When HgCdO2 (C2/m) is calculated with r²SCAN, the cell volume V is 129.7 Å³ and the number of formula units Z is 2.
We ran SevenNet-0+D3(BJ) (machine-learned potential) on Li2 O3 Ti1 (Cmmm, No. 65) and found that its cell volume V (Z = 2) is 110.2 Å³ and its volume per atom is 9.185 Å³.
When C3 N2 Si4 Zn1 (Cmc2<sub>1</sub>, No. 36) is calculated with r²SCAN, the cell volume V (40 atoms) is 412.4 Å³.
We ran SevenNet-0+D3(BJ) (machine-learned potential) on C1 O4 Si1 (P-6m2, No. 187) and found that its cell volume V (Z = 2) is 162.9 Å³.
When Ag1 Ga1 U1 (P6<sub>3</sub>/mmc, No. 194) is calculated with GGA-PBEsol, the cell volume V is 112.2 Å³, the number of atoms in the cell is 6 and the volume per atom is 18.70 Å³.
We ran r²SCAN+rVV10 on K3Tl3SrI8 (R-3m) and found that its cell volume V (hexagonal axes, Z = 3) is 2032 Å³.
When F3 K1 (R-3m, No. 166) is calculated with r²SCAN+rVV10, the cell volume V (hexagonal axes) is 168.7 Å³ and the number of formula units Z is 3.
When C2 Li1 Mn1 O6 (R-3, No. 148) is calculated with r²SCAN, the cell volume V (hexagonal axes) is 275.8 Å³ and the number of atoms in the cell is 30.